{"formula": "V2CrMnSi", "sg": "R3m", "case": "temperature: 300", "xc": "Boltzmann equation in r2SCAN", "⟨Γ/ω⟩ (phonon BTE, r2SCAN, 300 K) [%]": 0.10, "off-diagonal fraction κOD/κL at room temperature (BTE, r2SCAN) [%]": 0.00}
{"formula": "CsHS3", "sg": "P21", "xc": "Boltzmann equation in r2SCAN+rVV10", "⟨Γ/ω⟩ (phonon BTE, r2SCAN, 300 K) [%]": 10.21}
{"formula": "NaSrI2Br", "sg": "Pnma", "case": "temperature: 300", "xc": "Boltzmann equation in r2SCAN", "⟨Γ/ω⟩ (phonon BTE, r2SCAN, 300 K) [%]": 11.90}
{"formula": "SiB4O8", "sg": "I-4", "xc": "Boltzmann equation in r2SCAN", "⟨Γ/ω⟩ (phonon BTE, r2SCAN, 300 K) [%]": 12.93}